{"compound": "TaNi4B2", "space_group": "Cmmm", "method": "r²SCAN", "real part of the relative permittivity at 633 nm": -8.8, "optical dielectric constant (imaginary part, 633 nm)": 23}
{"compound": "Pt2 Rh1 Sb1", "space_group": "#65", "method": "r²SCAN", "real part of the relative permittivity at 633 nm": 13, "optical dielectric constant (imaginary part, 633 nm)": 36}
{"compound": "Hf2 In1 Rh3", "space_group": "#123", "method": "r²SCAN", "real part of the relative permittivity at 633 nm": 4.0, "optical dielectric constant (imaginary part, 633 nm)": 15}
{"compound": "Hf3Ni2Zn", "space_group": "P4/mmm", "method": "r²SCAN", "real part of the relative permittivity at 633 nm": -2.5, "optical dielectric constant (imaginary part, 633 nm)": 16}
{"compound": "Ca2 Mg1 Zn2", "space_group": "#15", "method": "r²SCAN", "real part of the relative permittivity at 633 nm": -15, "optical dielectric constant (imaginary part, 633 nm)": 7.5}
{"compound": "Hf3 N2", "space_group": "#160", "method": "r²SCAN", "real part of the relative permittivity at 633 nm": -0.99, "optical dielectric constant (imaginary part, 633 nm)": 15}
{"compound": "Y2Ir2Cu", "space_group": "C2/c", "method": "r²SCAN", "real part of the relative permittivity at 633 nm": 2.5, "optical dielectric constant (imaginary part, 633 nm)": 20}
{"compound": "Hf4C2BiP", "space_group": "P-6m2", "method": "r²SCAN", "real part of the relative permittivity at 633 nm": -2.8, "optical dielectric constant (imaginary part, 633 nm)": 16}
{"compound": "As1 Bi3 Y4", "space_group": "#65", "method": "r²SCAN+rVV10", "real part of the relative permittivity at 633 nm": 8.5, "optical dielectric constant (imaginary part, 633 nm)": 12}
{"compound": "Ba2Zn6GaAl", "space_group": "C2/m", "method": "r²SCAN", "real part of the relative permittivity at 633 nm": -4.3, "optical dielectric constant (imaginary part, 633 nm)": 21}
{"compound": "Ga3 Mg2 Ni4", "space_group": "#64", "method": "r²SCAN", "real part of the relative permittivity at 633 nm": -8.3, "optical dielectric constant (imaginary part, 633 nm)": 14}
{"compound": "C1 P3 Se4 Y8", "space_group": "#166", "method": "r²SCAN", "real part of the relative permittivity at 633 nm": 5.7, "optical dielectric constant (imaginary part, 633 nm)": 2.4}
{"compound": "As2 Cu2 Sr1", "space_group": "#139", "method": "r²SCAN", "real part of the relative permittivity at 633 nm": -0.94, "optical dielectric constant (imaginary part, 633 nm)": 8.5}
{"compound": "BaAu4In3", "space_group": "P4/mmm", "method": "r²SCAN", "real part of the relative permittivity at 633 nm": -20, "optical dielectric constant (imaginary part, 633 nm)": 18}
{"compound": "Ge1 Pd6 Sr2", "space_group": "#164", "method": "r²SCAN", "real part of the relative permittivity at 633 nm": -0.80, "optical dielectric constant (imaginary part, 633 nm)": 17}
{"compound": "Ir1 La2 Ni3 Sb4", "space_group": "#115", "method": "r²SCAN", "real part of the relative permittivity at 633 nm": 0.70, "optical dielectric constant (imaginary part, 633 nm)": 16}